Calculated properties

r2SCAN+rVV10 gives SnO<sub>2</sub>(110) (P4<sub>2</sub>/mnm)/Cs<sub>2</sub>P<sub>3</sub>(111) (Fmmm), coincidence cell 3 a work of separation of 0.717 J/m², a shortest distance across of 2.84 Å and an interface dipole of 3.30 eV.